Calculated properties

We ran r2SCAN+rVV10 on RbSb3Se5 (space group P21/c) and found that its wavenumber of the softest optical phonon is 22 cm-1 and its maximum phonon frequency ω_max at Γ (with NAC) is 234 cm-1. We ran r2SCAN+U+rVV10 on TaVO5 (space group Pnma, orthorhombic) and found that its wavenumber of the softest optical phonon is -47 cm-1 and its maximum phonon frequency ω_max at Γ (with NAC) is 1079 cm-1.